DFT results

Fe2Co3Ni3 (space group P4mm) by DFT-PBEsol -> volume of the conventional unit cell 84.61 Å³, number of formula units Z 1
monoclinic PtBrCl (space group Cm, #8) by r²SCAN+D4 -> volume of the conventional unit cell 155.7 Å³, number of formula units Z 2